Simulation summary

Calculations on Fe(SO4)2 in P1 with r2SCAN+U yield a magnetisation of 0.053 T.
With r2SCAN+U, we obtain for K3CrBrF6 in No. 55 a magnetisation of 0.11 T.
Calculations on YbNi3Ga2 in No. 191 with r2SCAN meta-GGA yield a magnetisation of 0.031 T and a spin polarisation at Fermi level of -57 %.
Calculations on YZrFe8B2 in No. 191 with r2SCAN meta-GGA yield a magnetisation of 1.25 T and a spin polarisation at Fermi level of -12 %.
Calculations on Sc3Zn3In2 in No. 63 with r2SCAN meta-GGA yield a magnetisation of 0.043 T and a spin polarisation at Fermi level of 21 %.
Calculations on Mg2FePtO6 in No. 146 with r2SCAN+U yield a magnetisation of 0.45 T and a spin polarisation at Fermi level of 100 %.
With r2SCAN meta-GGA, we obtain for Ba5Ga2Sb in I4/mcm a magnetisation of 0.081 T and a spin polarisation at Fermi level of 26 %.
Calculations on Sc3Bi in I4/mmm with r2SCAN meta-GGA yield a magnetisation of 0.20 T and a spin polarisation at Fermi level of -3 %.
With r2SCAN+rVV10, we obtain for Rb2Hg2PuTe4 in C2/m a magnetisation of 0.20 T and a spin polarisation at Fermi level of 74 %.
Calculations on Sr12Pd6In in Im-3 with r2SCAN meta-GGA yield a magnetisation of 0.048 T and a spin polarisation at Fermi level of -19 %.
With r2SCAN+rVV10, we obtain for Eu2CdAs2 in No. 36 a magnetisation of 1.23 T and a spin polarisation at Fermi level of 100 %.
Calculations on Mn2Ge in No. 139 with r2SCAN meta-GGA yield a magnetisation of 0.72 T and a spin polarisation at Fermi level of -5 %.
With r2SCAN meta-GGA, we obtain for W2MnRh9 in No. 123 a magnetisation of 0.27 T and a spin polarisation at Fermi level of 15 %.
Calculations on CeCuF5 in No. 15 with r2SCAN meta-GGA yield a magnetisation of 0.15 T and a spin polarisation at Fermi level of 51 %.
With r2SCAN meta-GGA, we obtain for Sc8C3Se2 in C2/m a magnetisation of 0.048 T and a spin polarisation at Fermi level of 6 %.
With r2SCAN+U, we obtain for CsU2O6 in P-1 a magnetisation of 0.017 T and a spin polarisation at Fermi level of -100 %.
With r2SCAN meta-GGA, we obtain for CrFe3Ni6 in No. 11 a magnetisation of 1.59 T and a spin polarisation at Fermi level of -13 %.
With r2SCAN+rVV10, we obtain for Cs4La3CeS8 in R-3m a magnetisation of 0.023 T.
With r2SCAN+U+rVV10, we obtain for Pb2Cu10O4(SeO3)4Cl7 in No. 8 a magnetisation of 0.052 T.
Calculations on V2FeNi in No. 123 with r2SCAN meta-GGA yield a magnetisation of 0.40 T and a spin polarisation at Fermi level of 21 %.
Calculations on Na3LaPu2Se6 in No. 12 with r2SCAN+rVV10 yield a magnetisation of 0.36 T.
Calculations on NaPuWO4(SeO4) in No. 82 with r2SCAN+U yield a magnetisation of 0.37 T.
With r2SCAN meta-GGA, we obtain for CuV2Se4 in Pm a magnetisation of 0.26 T and a spin polarisation at Fermi level of 73 %.
Calculations on NaNiRhCl6 in No. 163 with r2SCAN+U yield a magnetisation of 0.12 T.
With r2SCAN meta-GGA, we obtain for Ca2YZn in No. 99 a magnetisation of 0.080 T and a spin polarisation at Fermi level of -7 %.
With r2SCAN+rVV10, we obtain for KZnCrTe3 in No. 11 a magnetisation of 0.20 T.
Calculations on La4Mn3RuSi4 in P-4m2 with r2SCAN meta-GGA yield a magnetisation of 0.086 T and a spin polarisation at Fermi level of 0.0 %.
Calculations on K2SrUCl8 in No. 10 with r2SCAN+U yield a magnetisation of 0.056 T.
With r2SCAN+U, we obtain for MgMoF5 in No. 14 a magnetisation of 0.38 T.
With r2SCAN meta-GGA, we obtain for Eu5Pd2 in No. 15 a magnetisation of 1.93 T and a spin polarisation at Fermi level of 43 %.
With r2SCAN meta-GGA, we obtain for Mn3CoRh2As3 in No. 38 a magnetisation of 0.93 T and a spin polarisation at Fermi level of -5 %.
With r2SCAN meta-GGA, we obtain for MgCr5Se8 in No. 216 a magnetisation of 0.62 T and a spin polarisation at Fermi level of 100 %.